Task: estimate the r2SCAN+rVV10 result for orthorhombic tantalum nickel telluride (TaNiTe₂) (Pmna, no. 53).
Answer: d_interlayer (bulk) 7.36 Å and shortest distance between atoms in adjacent layers 3.93 Å

Q: What does r2SCAN+rVV10 give for triclinic KC₆O₃NH₂Cl₂ (P1̄, no. 2)?
A: The d_interlayer (bulk) is 14.54 Å and the shortest distance between atoms in adjacent layers is 2.34 Å.